Computed values

With r2SCAN+rVV10, we obtain for CsSmCdSe3 (Cmcm) a bulk modulus of 26 GPa. Calculations on SnGeTe2 (R-3m) with r2SCAN+rVV10 yield a bulk modulus of 50 GPa. With DFT-r2SCAN, we obtain for BaRhSbO6 (P312) a bulk modulus of 94 GPa. With DFT-r2SCAN, we obtain for BaErAgS3 (C2/m) a bulk modulus of 62 GPa.